Calculated properties

[r2SCAN+rVV10] Ba2CdBr6 in P21/c: heat capacity Cv at 50 K = 130.5 J/(mol K), heat capacity Cv at 100 K = 190.8 J/(mol K), heat capacity Cv at 200 K = 215.1 J/(mol K), heat capacity Cv at 298 K = 220.5 J/(mol K), heat capacity Cv at 600 K = 223.2 J/(mol K), heat capacity Cv at 1000 K = 224.1 J/(mol K)
[r²SCAN] Ba-Pd-Zn compound Ba3Pd3Zn in C2/m: energy above hull (E_hull) = 21 meV/atom, E_coh per atom = 3.39 eV per atom, total density of states (TDOS) at EF = 0.36 per eV per atom, bare Sommerfeld coefficient = 5.88 mJ/(mol K²), theoretical density = 6.69 g/cm3
[PBEsol+DMFT] ε-NbN, at 1.5 gigapascals: γel = 3.546 mJ/(mol K²); vs measured: NbN (phase not stated) at ambient pressure: Sommerfeld coefficient 2.6 mJ/(mol K²) (low-temperature specific heat)
[PBEsol+DMFT] SrPdCuAsSb in P4/nmm: γel = 4.005 mJ/(mol K²)
[PBEsol+DMFT] Ti-Fe-Cd compound TiFe3Cd2 in P4/mmm, at the lattice parameters of TiFe3Al2: γel = 62.10 mJ/(mol K²)
[r²SCAN] amorphous cobalt-chromium-boron (83 at.% Co, 5 at.% Cr and 12 at.% B) (remark: a learned potential made the glass; some cells are partly ordered): phonon entropy at 300 K = 3.25 k_B per atom, vibrational zero-point energy = 43.3 meV/atom
[GGA-PBEsol] tetragonal GeP: entropy at 298.15 K = 58.30 J/(mol K); vs measured: GeP (C2/m): standard entropy 63 J/(mol K) (298.15 K)
[r2SCAN+rVV10] strontium palladium antimonide Sr2PdSb2 in C2/m: energy above hull (E_hull) = 37 meV/atom, E_coh per atom = 3.82 eV per atom, total density of states (TDOS) at EF = 0.32 per eV per atom, bare Sommerfeld coefficient = 3.70 mJ/(mol K²), theoretical density = 5.96 g/cm3, formation energy with SOC = -1.033 eV per atom